Simulation summary

Q: What does r2SCAN+rVV10 with HSE06 band edges give for tetragonal Ga2AsP(100) [zincblende (110)] on a tetragonal Nd2O2Te(101) substrate (remark: 4f levels left out)?
A: The band offset VBM(Ga2AsP) − VBM(Nd2O2Te) is -0.72 eV and the band offset CBM(Ga2AsP) − CBM(Nd2O2Te) is -1.13 eV.

Task: estimate the r²SCAN result for Cu8GeS6 (space group Pmn21).
Answer: mean net atomic charge of Cu from Bader analysis 0.46 e, mean net atomic charge of Ge from Bader analysis 1.42 e and mean net atomic charge of S from Bader analysis -0.85 e

Q: What does MACE-MPA-0 (machine-learned potential) give for YbNiAs (space group P-62m) (at p = 6 GPa)?
A: The cell volume per atom is 16 Å^3/atom.

Task: estimate the r2SCAN with spin–orbit coupling result for Na4VSe4 (space group P42/nmc).
Answer: local orbital moment on V for spin quantisation along the c axis -0.016 μ_B and V orbital moment for magnetization along the a axis -0.016 μ_B